Simulation summary

r2SCAN run on LaNiSi2 (Cmcm) finished: abs(CQ) for Ni = 6.28 MHz, max. NQR freq. (Ni) = 3.20 MHz
r2SCAN+rVV10 shifted to the HSE06 gap run on C₁₄H₁₉NO₅ (P1) finished: 589 nm refractive index along an indicatrix axis inclined at 35° to b = 1.54, n(589 nm) at 31° from the a axis = 1.69, principal index of refraction at λ = 589 nm with vibration direction 46° from c = 1.76
r2SCAN+U run on La2CoFeO6 (R-3) finished: rate of change of the band gap with pressure = 1.4 meV/GPa, computed change in band gap per unit volumetric strain = -0.25 eV, computed logarithmic volume derivative of the minimum direct bandgap = -0.15 eV, normalized volume derivative of the magnetic moment, (V/M)(dM/dV) = 0.69, bulk modulus under hydrostatic loading = 180 GPa
r2SCAN+rVV10 shifted to the HSE06 gap run on Li₂Mg[B₆O₇(OH)₆]₂·2H₂O (P1̄) finished: 589 nm refractive index along an indicatrix axis inclined at 51° to b = 1.47, principal index of refraction at λ = 589 nm with vibration direction 35° from c = 1.54, n(589 nm) at 30° from the a axis = 1.56
r2SCAN+rVV10 run on (SiO₂)₀.₆₆₇(CaO)₀.₁₄₈(ZnO)₀.₁₂₇(B₂O₃)₀.₀₅₈ glass (remark: a learned potential made the glass) finished: compressional wave velocity = 5.14 km s⁻¹, shear sound velocity = 2.98 km s⁻¹
r2SCAN run on KVTeO₅ (P2₁/c) finished: ratio of bulk modulus to shear modulus = 1.56, longitudinal acoustic velocity = 3.94 km s⁻¹, shear-wave speed cs = 2.32 km s⁻¹, Debye-averaged speed of sound = 2.57 km s⁻¹, Debye temperature TD = 307 K, minimum lattice thermal conductivity = 0.77 W m⁻¹ K⁻¹
r2SCAN run on LaCuGa₃ (I4mm) finished: ε2^inter(3 eV) = 17, ε2^inter(5 eV) = 7.7
r2SCAN+SOC run on Mg₂SeS (P4̄m2), p-type carriers finished: Seebeck coefficient S at T = 300 K and doping concentration 1e+18 cm⁻³ = 613 μV/K, Seebeck coefficient S at T = 300 K and doping concentration 1e+19 cm⁻³ = 420 μV/K, Seebeck coefficient S at T = 300 K and doping concentration 1e+20 cm⁻³ = 254 μV/K, Seebeck coefficient S at T = 300 K and doping concentration 1e+21 cm⁻³ = 136 μV/K